Simulation summary

Formula	Symmetry	Method	Field gradient Vzz (Pb) [×10²¹ V/m²]	Field gradient's asymmetry (Pb)	Field gradient Vzz (Te) [×10²¹ V/m²]	Field gradient's asymmetry (Te)
Ba4 Br2 Pb1 Te1	#10	r2SCAN+rVV10	-8.50	0.63	5.63	0.81